formula & symmetry & theory & result \\
\hline
Al1 In1 Mn2 & No. 123 & HSE06 & unit cell volume 72.64 Å³; number of formula units Z 1 \\
Al2 As4 Bi3 Ga5 & No. 160 & PBEsol & unit cell volume (hexagonal axes) 1110 Å³; number of formula units Z 3 \\
Cs3Mg3Br7Cl2 & C2/m & r2SCAN & unit cell volume (30 atoms) 951.3 Å³; volume per atom 31.71 Å³ \\
Al1 Ta2 & No. 141 & r2SCAN & unit cell volume (Z = 8) 410.8 Å³; volume per atom 17.11 Å³ \\
Ca1 Ir1 & No. 221 & PBE & unit cell volume 39.68 Å³; number of atoms in the cell 2 \\
Al2 Lu1 S6 Sc1 & No. 14 & SCAN & unit cell volume 398.0 Å³; number of formula units Z 2 \\
Ga2 N2 Ti3 & No. 164 & r2SCAN & unit cell volume 86.45 Å³; number of formula units Z 1; volume per atom 12.35 Å³ \\
Au1 Co1 Sn4 & No. 123 & r2SCAN & unit cell volume 132.9 Å³; number of formula units Z 1 \\
WN2 & P63/mmc & PBEsol+SOC & unit cell volume 56.75 Å³; number of formula units Z 2 \\
Ba1 O6 Pt2 Sr1 & No. 187 & MACE-MPA-0+D3(BJ) (machine-learned potential) & unit cell volume 149.7 Å³; number of formula units Z 1 \\
Ni5 Ta1 & No. 65 & HSE06 & unit cell volume (Z = 2) 137.8 Å³ \\
Hf1 N2 O1 Zr1 & No. 107 & PET-OMat-S (machine-learned potential) & unit cell volume (10 atoms) 176.5 Å³; volume per atom 17.65 Å³ \\
H4 Sn1 & No. 217 & MACE-MPA-0+D3(BJ) (machine-learned potential) & unit cell volume 220.4 Å³; number of atoms in the cell 10 \\
Th3P4-type La$_{3}$Te$_{4}$ & - & PBEsol & unit cell volume 863.8 Å³; number of atoms in the cell 28; volume per atom 30.85 Å³ \\
Hf3HgB4 & P-6m2 & r2SCAN & unit cell volume (8 atoms) 102.0 Å³ \\
rhombohedral GeSe & R3m & vdW-DF-cx & unit cell volume (hexagonal axes, Z = 3) 133.9 Å³ \\
Ba1 F6 Pb1 & No. 148 & r2SCAN & unit cell volume (hexagonal axes) 361.0 Å³; number of formula units Z 3 \\
Ag1 Nb1 Ru2 & No. 225 & PET-MAD-S 1.6 (machine-learned potential) & unit cell volume (16 atoms) 241.2 Å³ \\
O15 Pd1 Te7 & No. 1 & HSE06+D3 & unit cell volume (23 atoms) 345.5 Å³ \\
PtCoO2 & R-3m & MACE-MPA-0 (machine-learned potential) & unit cell volume (hexagonal axes) 130.4 Å³; number of atoms in the cell 12 \\
NbVN2 & P63/mmc & PBEsol & unit cell volume 76.16 Å³; number of formula units Z 2; volume per atom 9.520 Å³ \\
Bi4 C1 Zr4 & No. 139 & PET-OMAD-S (machine-learned potential) & unit cell volume (Z = 2) 566.5 Å³ \\
Cu1 Si2 W1 & No. 12 & r2SCAN & unit cell volume (144 atoms) 1868 Å³; volume per atom 12.97 Å³ \\
Mg4NiZn & I4/mcm & r2SCAN & unit cell volume (Z = 4) 441.8 Å³; volume per atom 18.41 Å³ \\